beta-FeB [Pnma] by PET-OMat-S (machine-learned potential) => unit cell volume (8 atoms) 63.75 Å³
Co2TaSn [Fm-3m] by r²SCAN => unit cell volume (16 atoms) 232.5 Å³